DFT results

PBE run on LaLuO2Cl2 in Imma finished: unit cell volume = 445.3 Å³, number of formula units Z = 4, volume per atom = 18.55 Å³
r²SCAN+D3(BJ)-ATM run on ZnHf2N in R-3m, No. 166 finished: unit cell volume (hexagonal axes, 12 atoms) = 183.0 Å³
r2SCAN run on Rb2SO2F4 in I4/mmm finished: unit cell volume = 298.5 Å³, number of formula units Z = 2
PBEsol run on full-Heusler Ru2MnSb finished: unit cell volume (16 atoms) = 233.8 Å³, volume per atom = 14.61 Å³
r2SCAN run on CoHf2SrP4 in Cmmm, No. 65 finished: unit cell volume (Z = 2) = 291.7 Å³
PBEsol run on Zn4SSeTe2 in R3m, No. 160 finished: unit cell volume (hexagonal axes, 24 atoms) = 583.5 Å³
r²SCAN+rVV10 run on PaTlNaCl6 in P-31c, No. 163 finished: unit cell volume = 569.9 Å³, number of formula units Z = 2
r²SCAN+rVV10 run on Al8As7N in F-43m, No. 216 finished: unit cell volume = 1329 Å³, number of atoms in the cell = 64, volume per atom = 20.76 Å³